Computed values

| Crystal | Symmetry | Case | Theory | Result |
|---|---|---|---|---|
| Bi<sub>3</sub>Y<sub>4</sub>Sb | P2/c, no. 13 | - | r2SCAN+rVV10 | Fermi-level density of states 0.11 per eV per atom |
| MgTiMoP<sub>3</sub>O<sub>12</sub> | R3c, no. 161 | - | r2SCAN+U | shortest P–O distance 1.49 Å; shortest Ti–O distance 1.88 Å; shortest Mo–O distance 2.03 Å; shortest Mg–O distance 2.12 Å |
| HTT NiLa<sub>2</sub>O<sub>4</sub> | - | 1s core orbital of oxygen | DFT-HSE06 | binding energy relative to the valence band maximum 527.40 eV |
| dibismuth trisulfate (Bi<sub>2</sub>(SO<sub>4</sub>)<sub>3</sub>) | R-3, no. 148 | - | DFT-r2SCAN | m<sub>e</sub>* 4.60 m_0 |
| CuBaSe<sub>2</sub> | - | (001)-oriented film, slab thickness of about 9 Å, indexed in the ordered cell, Se atoms nearest the surface replaced with S | TM | DOS near E<sub>F</sub> (about ±0.2 eV) 0.388 states/eV per atom |
| TaSnF<sub>7</sub> | P2<sub>1</sub>/m, no. 11 | - | r2SCAN+rVV10 | E above hull 0.0 meV per atom; E<sub>coh</sub> 5.18 eV atom⁻¹; crystallographic density D<sub>x</sub> 6.06 g/cm3; energy of formation including the spin-orbit interaction -3.173 eV atom⁻¹ |
| TiCa<sub>4</sub>N<sub>4</sub> | P-1, no. 2 | cobalt-for-titanium substitution | r2SCAN with HSE06 band edges | (-1/-2) charge transition level above the VBM 2.38 eV; (-1/-2) charge transition level below the CBM 0.10 eV |
| ScFe2In | Fm-3m | - | PBEsol+DMFT | largest persistent d-electron local moment in the paramagnet 1.309 μ_B; max. instantaneous d moment 2.089 μ_B; quasiparticle mass renormalization 2.470 |